{"formula": "monoclinic Gd2CoGe2 (gadolinium cobalt germanide)", "sg": "C2/m", "xc": "DFT (r2SCAN)", "cell volume V (20 atoms) [Å³]": 407.2}
{"formula": "AgMnBr3", "sg": "C2/m", "xc": "hybrid DFT (HSE06)", "volume of the conventional unit cell (20 atoms) [Å³]": 572.8}
{"formula": "ZrW2NbC4", "sg": "C2/m", "xc": "DFT (PBEsol)", "volume of the conventional unit cell [Å³]": 175.5, "number of atoms in the cell": 16}
{"formula": "monoclinic TlPtH2Cl8", "sg": "C2/m", "xc": "r2SCAN+rVV10", "unit cell volume [Å³]": 554.2, "number of formula units Z": 2}
{"formula": "trigonal Ta-W-Al compound TaWAl10", "sg": "P312", "xc": "DFT (PBE)", "unit-cell volume [Å³]": 190.5, "number of formula units Z": 1}
{"formula": "monoclinic CoIn2Si2 (cobalt indium silicide)", "sg": "C2/m", "xc": "MACE-MPA-0 (machine-learned potential)", "unit cell volume (20 atoms) [Å³]": 347.8}
{"formula": "rhombohedral ordered CdSe0.8Te0.2", "sg": "R-3m", "xc": "hybrid DFT (HSE06)", "conventional cell volume (hexagonal axes) [Å³]": 718.8, "number of atoms in the cell": 30, "volume per atom [Å³]": 23.96}
{"formula": "triclinic AlIn3Ga2N6 (aluminum indium gallium nitride)", "sg": "P1", "xc": "MACE-MPA-0+D3(BJ) (machine-learned potential)", "conventional cell volume (Z = 1) [Å³]": 157.9, "volume per atom [Å³]": 13.16}